Calculated properties

formula  space group  method  result
orthorhombic MnWB4  #71  OFR2  unit-cell volume (Z = 2) 101.2 Å³
cubic SrIn  #221  DFT (PBEsol)  unit-cell volume (2 atoms) 64.29 Å³; volume per atom 32.15 Å³
monoclinic Nb3GaSi5  #5  r2SCAN meta-GGA  unit-cell volume 267.7 Å³; number of atoms in the cell 18; volume per atom 14.87 Å³
wurtzite indium antimonide  #186  MS-PBEl  unit-cell volume 142.2 Å³; number of formula units Z 2
trigonal AgMn2Br6  #162  r2SCAN+U+rVV10  unit-cell volume 234.7 Å³; number of formula units Z 1; volume per atom 26.08 Å³
CrMo3O12  Pm  rVV10  unit-cell volume 202.7 Å³; number of formula units Z 1
cubic MgZnTl2F6  #225  DFT-LDA  unit-cell volume (40 atoms) 517.8 Å³
trigonal AgInAu2Sn  #156  revPBE  unit-cell volume (Z = 1) 117.1 Å³; volume per atom 23.43 Å³
α-BeCl2  Ibam  rev-vdW-DF2  unit-cell volume (12 atoms) 260.6 Å³
tetragonal LaCo2B2  #139  r2SCAN meta-GGA  unit-cell volume 131.9 Å³; number of atoms in the cell 10
Ag2HfTeO6  R3  HSE06 hybrid DFT  unit-cell volume (hexagonal axes) 422.1 Å³; number of formula units Z 3
rhombohedral CaY2CF4  #160  r2SCAN meta-GGA  unit-cell volume (hexagonal axes, Z = 3) 372.0 Å³